Calculated properties

We ran HSE06 on a monoclinic SrZn2F6(110) slab (C2/m, No. 12) (top layer F, then F and Zn, from the bulk band edges) and found that its surface electron affinity is 2.3 eV.
When a tetragonal GaAlSb2(001) slab (P-4m2, No. 115) (top layer half a plane of Ga, then Sb, from the bulk band edges) is calculated with HSE06, the surface electron affinity is 3.7 eV.
We ran r2SCAN on the (010) surface plane of calciborite (calcium metaborate) (Pccn, No. 56) (top layer O, then Ca, from the bulk band edges) and found that its surface electron affinity is 0.1 eV.
We ran r2SCAN on a monoclinic MnNb3O6(11-1) slab (C2/m, No. 12) (top layer 2 O, then O, from the bulk band edges) and found that its surface electron affinity is 3.5 eV.
We ran r2SCAN on an orthorhombic Tm2ZnS4(100) slab (Pnma, No. 62) (top layer Tm, then 2 S, from the bulk band edges) (remark: 4f levels left out) and found that its surface electron affinity is 4.0 eV.
When a half-Heusler yttrium palladium bismuthide(100) slab (top layer YBi, then Pd, from the bulk band edges) is calculated with HSE06, the surface electron affinity is 3.0 eV.
When an orthorhombic BaCuScSe3(100) slab (Cmcm, No. 63) (top layer BaCuScSe3, then BaCuScSe3, from the bulk band edges) is calculated with r2SCAN, the surface electron affinity is 3.2 eV.
When a tetragonal LiUN2(101) slab (I41/amd, No. 141) (top layer Li, then N, from the bulk band edges) is calculated with r2SCAN, the surface electron affinity is 2.2 eV.
When a tetragonal ZnSiSb2(110) slab (I-42d, No. 122) (top layer ZnSiSb2, then ZnSiSb2, from the bulk band edges) is calculated with HSE06, the surface electron affinity is 3.7 eV.
We ran HSE06 on a monoclinic ZrVO4(001) slab (C2/m, No. 12) (top layer O, then O and ZrV, from the bulk band edges) and found that its surface electron affinity is 4.5 eV.
When the (100) surface of CaTaO2N (Pmc21) (ending in O over Ta, from the bulk band edges) is calculated with r2SCAN, the surface electron affinity is 3.6 eV.
When an orthorhombic Ba3Al2P4(011) slab (Pnma, No. 62) (top layer Ba, then P, from the bulk band edges) is calculated with HSE06, the surface electron affinity is 1.1 eV.